According to r2SCAN+rVV10, monoclinic AuAgS$_2$ (space group C2/m) has an energy above hull of 5 meV/atom, a cohesive energy of 3.39 eV/atom, a states at Fermi level of 0.10 per eV per atom, an unenhanced Sommerfeld coefficient of 0.92 mJ/(mol K²), a density of 7.65 g/cm³ and a formation energy with spin-orbit coupling of -0.114 eV/atom. At the r2SCAN+rVV10 level, monoclinic GaLa$_3$Sb (space group P2$_1$/m) shows an energy above hull of 25 meV/atom, a cohesive energy of 4.61 eV/atom, a states at Fermi level of 0.45 per eV per atom, an unenhanced Sommerfeld coefficient of 5.30 mJ/(mol K²), a density of 6.33 g/cm³ and a formation energy with spin-orbit coupling of -0.907 eV/atom. According to r2SCAN, tetragonal InMg$_2$BaGe (space group I4mm) has an energy above hull of 13 meV/atom, a cohesive energy of 2.84 eV/atom, a states at Fermi level of 0.28 per eV per atom, an unenhanced Sommerfeld coefficient of 3.25 mJ/(mol K²) and a density of 4.57 g/cm³. According to r2SCAN, orthorhombic Pd$_5$Ba$_2$As$_3$ (space group Ibam) has an energy above hull of 58 meV/atom, a cohesive energy of 4.08 eV/atom, a states at Fermi level of 0.62 per eV per atom, an unenhanced Sommerfeld coefficient of 14.5 mJ/(mol K²) and a density of 8.08 g/cm³.